{"compound": "Sc3O2S2", "space_group": "C2/m", "method": "r2SCAN meta-GGA", "r2SCAN Fermi-surface spread of the superconducting gap Δ_k, including any spin-orbit correction [%]": 38, "clean-limit London penetration depth (r2SCAN, with any spin-orbit correction) [nm]": 98, "coherence length ξ of the defect-free superconductor from r2SCAN, with any correction for spin-orbit interaction [nm]": 74, "λ⟨ω²⟩ (r2SCAN, with any SOC correction) [meV²]": 635, "electron-phonon-coupling-weighted log-average phonon energy [meV]": 27.8}
{"compound": "trigonal CaNb2CN2", "space_group": "P-3m1", "method": "r2SCAN meta-GGA", "r2SCAN Fermi-surface spread of the superconducting gap Δ_k, including any spin-orbit correction [%]": 22, "clean-limit London penetration depth (r2SCAN, with any spin-orbit correction) [nm]": 78, "coherence length ξ of the defect-free superconductor from r2SCAN, with any correction for spin-orbit interaction [nm]": 39, "λ⟨ω²⟩ (r2SCAN, with any SOC correction) [meV²]": 924, "α²F-weighted log-average phonon energy from r2SCAN, including any correction for SOC [meV]": 20.8}